First-principles data

[SCAN+rVV10] Hg₈SeTe₇ (space group Pmm2): cell volume V = 530.9 Å³, number of formula units Z = 1
[MACE-MPA-0 (machine-learned potential)] TaWMo₄RuIr (space group Pmm2): cell volume V = 124.4 Å³, number of atoms in the cell = 8
[r²SCAN] CsMg₂Cd₂P₃ (space group P4mm): cell volume V (8 atoms) = 205.7 Å³
[r²SCAN] LaV2Cu2 (space group P-3m1): cell volume V (Z = 3) = 272.9 Å³